DFT results

## AlMn$_3$V$_2$ (#65)
PBEsol results
remark: doubtful
formation energy: -0.31 eV/atom

## CuCs$_2$F$_6$ (#139)
r2SCAN results
remark: has imaginary modes; without LO-TO splitting
highest zone-center phonon frequency: 658 cm-1